First-principles data

With r2SCAN, we obtain for CsB3H8 (Cmcm, No. 63) a powder d of 0.00 pm/V and a largest d with pump and harmonic polarised alike of 0.00 pm/V.
With r2SCAN, we obtain for AgHgPS4 (Pc, No. 7) a powder d of 34.9 pm/V, a largest d with pump and harmonic polarised alike of 54.7 pm/V and a Miller ratio of 0.198 pm/V.
Calculations on MoO3 (Pna2_1, No. 33) with r2SCAN yield a powder d of 4.66 pm/V, a largest d with pump and harmonic polarised alike of 11.4 pm/V and a Miller ratio of 0.059 pm/V.
With r2SCAN, we obtain for La2Mo2O9 (P1) a powder d of 2.29 pm/V, a largest d with pump and harmonic polarised alike of 4.32 pm/V and a Miller ratio of 0.060 pm/V.
Calculations on ZnScGaO4 (R3m) with r2SCAN yield a powder d of 0.92 pm/V, a largest d with pump and harmonic polarised alike of 1.13 pm/V and a Miller ratio of 0.033 pm/V.
With r2SCAN, we obtain for In2TeS2 (I4_1md, No. 109) a powder d of 5.67 pm/V, a largest d with pump and harmonic polarised alike of 11.8 pm/V and a Miller ratio of 0.061 pm/V.
Calculations on SrAlSi5O2N7 (P1) with r2SCAN yield a powder d of 1.47 pm/V, a largest d with pump and harmonic polarised alike of 2.65 pm/V and a Miller ratio of 0.083 pm/V.
With r2SCAN, we obtain for CaAl2SiO6 (C2, No. 5) a powder d of 0.27 pm/V, a largest d with pump and harmonic polarised alike of 0.49 pm/V and a Miller ratio of 0.034 pm/V.